Cl9 Pb2 Rb3 Sn1 (space group P-3m1) was studied in HSE06 hybrid DFT, where its theoretical minimum direct band gap equals 2.12 eV, its theoretical band gap with SOC equals 1.11 eV and its theoretical direct gap E_g,dir with spin-orbit coupling included equals 1.11 eV. Cu2 K3 O4 (space group Cmcm) was studied in HSE06 hybrid DFT, where its theoretical minimum direct band gap equals 2.19 eV. 2H-NbS2 was studied in HSE06 hybrid DFT, where its theoretical minimum direct band gap equals 0.63 eV. Within HSE06 hybrid DFT, Cd1 Cl6 K1 La1 (space group P-31c) is found to have a theoretical minimum direct band gap of 5.82 eV and a theoretical band gap with SOC of 5.79 eV. SnTe (space group R3m) was studied in HSE06 hybrid DFT, where its theoretical minimum direct band gap equals 0.34 eV and its theoretical band gap with SOC equals 0.18 eV. When SnTe (Fm-3m) is measured, the band gap is 0.18 eV and the band gap is 0.3 eV (0 K). Within HSE06 hybrid DFT, Br1 Nd1 O1 (space group P4/nmm) (remark: 4f levels left out) is found to have a theoretical minimum direct band gap of 5.62 eV and a theoretical band gap with SOC of 5.47 eV. Within HSE06 hybrid DFT, Cl4 Cs2 Ge1 (space group C2/m) is found to have a theoretical minimum direct band gap of 4.71 eV and a theoretical band gap with SOC of 4.57 eV. Within HSE06 hybrid DFT, Ag2 F8 Ge1 K1 (space group P-1) is found to have a theoretical minimum direct band gap of 1.39 eV.